Cs2SrZn2Se3S [Cm] | DFT (PBEsol) | formation energy from the elements -1.22 eV per atom
triclinic InKSiSe3 [P-1] | r²SCAN+rVV10 | Bader partial charge averaged over K sites 0.83 e | Bader partial charge averaged over In sites 0.57 e | Bader partial charge averaged over Si sites 2.20 e | Bader partial charge averaged over Se sites -1.20 e
TaNbO2N2 [C2/m], at 300 K | r2SCAN meta-GGA | lattice contribution to the thermal conductivity parallel to a 6.3 W/m-K | lattice contribution to the b-axis thermal conductivity 12 W/m-K | lattice thermal conductivity κl in the c direction 6.0 W/m-K
chalcopyrite CuBSe2, Si_{B} | r²SCAN with HSE06 band edges | emission linewidth at 300 K for hole capture by the -1 charge state 0.22 eV
VCoNi2 [I-4m2] | r2SCAN meta-GGA | Curie temperature TC 414 K | magnetic transition temperature from mean-field theory (MFT) 594 K | paramagnetic Curie–Weiss temperature -707 K | magnon energy bandwidth 475 meV
tetragonal BiZn2Y5 [I4/mcm] | r2SCAN meta-GGA | magnitude of e²qQ/h at the Bi site 172 MHz | position of the highest-frequency peak in the bismuth NQR spectrum 28.7 MHz
lammerite-beta (Cu3(AsO4)2) [P21/c] | r²SCAN shifted to the HSE06 gap | static refractive index n(0) 1.91 | electronic dielectric constant 3.67 | index of refraction n for 589 nm light 1.97 | zero-frequency electronic birefringence Δn(0) 0.084 | birefringence at a wavelength of 589 nm 0.094 | νd 21; vs measured: Cu3(AsO4)2 (lammerite, P21/c): refractive index = 1.9 (at 589 nm)
trigonal YLi3P2 [P-3m1] | mBEEF | formation energy from the elements -1.19 eV per atom